{"compound": "AuScW2N4", "space_group": "R-3m", "method": "r2SCAN", "conventional cell volume (hexagonal axes) [Å³]": 270.5, "number of atoms in the cell": 24, "volume per atom [Å³]": 11.27}
{"compound": "AgCuHgSe4Sn", "space_group": "I-4, tetragonal", "method": "r2SCAN+rVV10", "conventional cell volume (Z = 2) [Å³]": 414.7}
{"compound": "FeMn2O6Sn", "space_group": "R3, rhombohedral", "method": "MACE-MPA-0 (machine-learned potential)", "remark": "not the ground state", "unit cell volume (hexagonal axes) [Å³]": 342.9, "number of formula units Z": 3}
{"compound": "CaCsF6Lu", "space_group": "F-43m, cubic", "method": "r2SCAN", "cell volume V [Å³]": 688.0, "number of atoms in the cell": 36, "volume per atom [Å³]": 19.11}
{"compound": "Bi2Mg4N", "space_group": "I4/mmm, tetragonal", "method": "HSE06", "unit-cell volume [Å³]": 282.7, "number of formula units Z": 2}
{"compound": "Rb2LiAlF6", "space_group": "I4/mmm", "method": "r2SCAN", "unit cell volume (Z = 16) [Å³]": 2114, "volume per atom [Å³]": 13.21}
{"compound": "Cr3NTi", "space_group": "R-3m, rhombohedral", "method": "PBE", "volume of the unit cell (hexagonal axes, Z = 3) [Å³]": 173.0}
{"compound": "MoSSe", "space_group": "P-6m2, hexagonal", "method": "PBE+D3(BJ)", "cell volume [Å³]": 110.8, "number of formula units Z": 2}
{"compound": "B8 magnesium oxide", "method": "PBEsol", "cell volume [Å³]": 37.98, "number of formula units Z": 2, "volume per atom [Å³]": 9.496}
{"compound": "ordered ZrS0.5SeTe0.5", "space_group": "P3m1, trigonal", "method": "PBE+D3(BJ)", "unit-cell volume (12 atoms) [Å³]": 296.4}
{"compound": "Sr2Ag2NiO2Se2", "space_group": "I4/mmm", "method": "r2SCAN", "cell volume V (18 atoms) [Å³]": 325.7, "volume per atom [Å³]": 18.09}
{"compound": "C2Li2O6V", "space_group": "P21/c, monoclinic", "method": "r2SCAN+U", "unit cell volume [Å³]": 225.3, "number of formula units Z": 2}
{"compound": "S2SeZn3", "space_group": "P3m1, trigonal", "method": "Stillinger-Weber (force field)", "unit cell volume [Å³]": 125.2, "number of atoms in the cell": 6}
{"compound": "Ag2Se4SnSr", "space_group": "I-42m, tetragonal", "method": "PET-MAD-S 1.6 (machine-learned potential)", "unit cell volume (16 atoms) [Å³]": 432.4}
{"compound": "BaO6SrTiV", "space_group": "Pmmm, orthorhombic", "method": "PBE", "unit cell volume (10 atoms) [Å³]": 123.2}
{"compound": "ordered Zr3Mo1.5W0.5", "space_group": "Amm2, orthorhombic", "method": "PBEsol", "remark": "doubtful: it relaxed to a cell whose proportions differ from the given one's by over 8%", "unit-cell volume [Å³]": 378.8, "number of atoms in the cell": 20, "volume per atom [Å³]": 18.94}
{"compound": "Al4O8Sn", "space_group": "C2/m, monoclinic", "method": "SevenNet-l3i5 (machine-learned potential)", "conventional cell volume (Z = 2) [Å³]": 283.3}
{"compound": "Nb2Ta2V", "space_group": "C2/m, monoclinic", "method": "HSE06", "cell volume (10 atoms) [Å³]": 170.7, "volume per atom [Å³]": 17.07}
{"compound": "CdMoO6Te", "space_group": "P21212, orthorhombic", "method": "rVV10", "volume of the unit cell [Å³]": 259.9, "number of formula units Z": 2, "volume per atom [Å³]": 14.44}
{"compound": "SbW2", "space_group": "P4/nmm, tetragonal", "method": "r2SCAN", "volume of the unit cell [Å³]": 118.3, "number of atoms in the cell": 6}
{"compound": "Be2CoRh", "space_group": "Fm-3m, cubic", "method": "PBEsol", "volume of the unit cell (Z = 4) [Å³]": 152.0, "volume per atom [Å³]": 9.500}
{"compound": "Hf3GeN", "space_group": "Cmcm", "method": "r2SCAN", "cell volume [Å³]": 322.4, "number of atoms in the cell": 20}
{"compound": "rhombohedral NiLa2MnO6", "space_group": "R-3", "method": "MACE-MPA-0 (machine-learned potential)", "unit cell volume (hexagonal axes, 30 atoms) [Å³]": 364.3, "volume per atom [Å³]": 12.14}
{"compound": "BF6H2P", "space_group": "P21/m, monoclinic", "method": "r2SCAN+D4", "volume of the unit cell [Å³]": 230.0, "number of atoms in the cell": 20}